vdW-DF-cx gives GeSiC2 [P-4m2] (+1% uniaxial strain along [001]) an effective mass of electrons of 0.31 m_0.

PET-OMat-S (machine-learned potential) predicts that chalcopyrite BeGeP₂ (-3% uniaxial deformation along [001]) has a lowest zone-centre optic mode frequency (negative when imaginary) of 132.6 cm^-1.

PBE predicts that AgAuSn [I4/mmm] has a K0 of 81 GPa.

r2SCAN gives Pb₂O(SeO₄) [C2/m] a theoretical density of 7.17 g/cm^3, a ΔE vs. competing phases of -15 meV atom⁻¹ and an energy of cohesion of 3.91 eV atom⁻¹.